First-principles data

We ran MS2 on Cl3 V1 (R-3, rhombohedral) and found that its total spin moment per formula unit is 2.0 μB.

We ran HSEsol on Cs2PdCl6 (Fm-3m) and found that its total spin moment per formula unit is 0.00 μB.

When Mo3O8 (Cmmm) is calculated with r²SCAN+U (remark: the magnetic order is undecided), the total spin moment per formula unit is 0.84 μB.

When Al1 O4 Ta1 (I41md, tetragonal) is calculated with PBE, the total spin moment per formula unit is 0.00 μB.

We ran LDA+U on Ba1 Cu3 O4 (Cmmm, orthorhombic) and found that its total spin moment per formula unit is 0.02 μB.

We ran MS0 on Gd2NBi (P4/nmm) and found that its total spin moment per formula unit is 13.99 μB.

We ran r2SCAN on Ca1 O4 Se1 (Cmcm, orthorhombic) and found that its total spin moment per formula unit is 0.00 μB.

When Br6 Cs1 Rb1 (R-3m, rhombohedral) is calculated with r2SCAN, the total spin moment per formula unit is 0.00 μB.

When Nb2TiVO8 (C2/m) is calculated with PBE (remark: another spin order may be lower), the total spin moment per formula unit is 2.63 μB.

We ran PBE on Ba3BeO3Te (R-3c) and found that its total spin moment per formula unit is 0.00 μB.

We ran r2SCAN on Al5 Re3 Sm4 (C2221, orthorhombic) (remark: 4f moments left out) and found that its total spin moment per formula unit is 0.00 μB.

When Bi1 S8 Sb4 (F-43m, cubic) is calculated with r²SCAN+rVV10, the total spin moment per formula unit is 0.00 μB.

When Ca1 Co1 Ir3 Sb10 Sn2 (P1, triclinic) is calculated with r2SCAN, the total spin moment per formula unit is 0.00 μB.

When B2 Np1 (P6/mmm, hexagonal) is calculated with LDA, the total spin moment per formula unit is 0.00 μB.

We ran r²SCAN+U+rVV10 on La4 Ni1 O8 (Cmmm, orthorhombic) and found that its total spin moment per formula unit is 0.00 μB.

When Al22 As13 Na1 Te14 (F-43m, cubic) is calculated with HSE06, the total spin moment per formula unit is 0.00 μB.